Simulation summary

Within r²SCAN with spin–orbit coupling, free holes in LaBiOS2 [P4/nmm, No. 129] (remark: The undoped crystal's own electrons and holes change the coefficient by 10 μV/K or more up to 10¹⁸ per cm³ at 600 K and up to 10¹⁹ at 900 K, and the second set's often at heavier doping and lower temperature too. Those values, of which some even have their sign reversed, hang on the gap, and on giving electrons and holes the same relaxation time. r2SCAN usually makes a gap too narrow. HSE06 gives these bands a gap of 0.68 eV) is found to have a peak thermoelectric power factor per relaxation time at 300 K of 12 ×10¹⁰ W/(m K² s), a peak thermoelectric power factor per relaxation time at 600 K of 22 ×10¹⁰ W/(m K² s) and a peak thermoelectric power factor per relaxation time at 900 K of 34 ×10¹⁰ W/(m K² s). Within r2SCAN, cobalt nickel indium antimonide (CoNi2InSb) [P-6m2, No. 187] (-1.5% [1-100] uniaxial strain) is found to have a calculated E_gap of 0.00 eV. Within r²SCAN with HSE06 band edges, the point defect F_O in magnesium zinc oxide (Mg5ZnO6) [C2/m, No. 12] (Wyckoff site 8j, x = 0.25, y = 0.17, z = 0.25, optimal growth conditions for forming the defect) (remark: further charges may be stable) is found to have a ΔEf(q = +1) with the Fermi energy at the VBM of -2.27 eV and a ΔEf(q = -1) with the Fermi energy at the VBM of 8.98 eV. the Pd-Co-Cu-In compound Pd3Co2CuIn6 [R-3, No. 148] was studied in SevenNet-l3i5 (machine-learned potential), where its lowest zone-centre optic mode frequency (negative when imaginary) equals 17.41 cm^-1. Within PBEsol, beryllium cadmium mercury telluride (BeCdHgTe3) [Cm, No. 8] is found to have a bulk modulus B of 47 GPa. C8H6O5Zn [C2/c, No. 15] was studied in r²SCAN+rVV10 and r²SCAN, where its Fröhlich α (holes) equals 4.79, its hole polaron binding energy equals 206 meV and its average longitudinal optical (LO) phonon energy equals 39 meV. Pbcn W2C(010) on P212121 Ag2GeO3(010) was studied in r²SCAN+rVV10 (remark: this method failed a lab check: work of separation), where its work of separation equals 3.29 J m⁻². Within r2SCAN, the Ta-Nb-Ru compound Ta2Nb3Ru [Cmmm, No. 65] is found to have an unscreened Drude plasma frequency ħω_p of 5.67 eV, a smallest eigenvalue of the unscreened plasma frequency tensor of 5.26 eV, a lowest plasmon energy of 22.57 eV, a −Re(ε)/Im(ε) at a wavelength of 633 nm of 0.17, a solar absorptance of an opaque sample of 33 % and a visible light transmission (VLT) through a 10 nm film of 15 %. The (110) facet of Ag2GeTe3 [Cmc21, No. 36] (film thickness 19.8 Å) was studied in HSE06, where its conduction band minimum below the vacuum level equals 4.42 eV. The neutral point defect V_Hf in hafnium zirconium nitride (HfZr4N) [C2/c, No. 15] (Hf-rich conditions) was studied in r2SCAN, where its unrelaxed defect formation energy equals 3.02 eV. The point defect Li_i in o-hafnium dioxide [Pca21, No. 29] was studied in HSE06 (remark: further charges may be stable), where its spectral width of the emission at T = 300 K (h⁺ capture, initial q = 0) equals 0.72 eV. Na2CuAsTe4 [I-42m, No. 121] was studied in PBEsol, where its heat of formation equals -0.17 eV atom⁻¹. Within r²SCAN+rVV10, a LiO (0001)/Cu2O (111) stack is found to have a work of separation of 1.46 J m⁻², a shortest distance across the interface of 1.77 angstrom and a potential step due to the interface dipole of -2.35 eV. Within r2SCAN, the (10-11) facet of NiAs-type PtSn (terminated by Pt over Sn and, on the other side, terminated by Sn over Pt) is found to have an average surface formation energy of 1.28 J m⁻² and a half the trace of the mean surface stress tensor (tensile positive) of 0.3 N/m. Within r2SCAN, the Sc-Hf-Ir compound Sc2HfIr9 [P4/mmm, No. 123] is found to have a CIELAB lightness of 83, a CIELAB a* (+ red, − green) of -4, a b* value of 13 and a CIE 1976 a,b chroma of 14. The point defect Al_B in gamma-orthorhombic elemental boron (Wyckoff position 4g (0.33, 0.98, 0)) was studied in r²SCAN with HSE06 band edges, where its double donor level (2+/+) above Ev equals 0.59 eV, its double donor level (2+/+) below Ec equals 1.62 eV, its donor level (+/0) above Ev equals 0.93 eV and its donor level (+/0) below Ec equals 1.28 eV.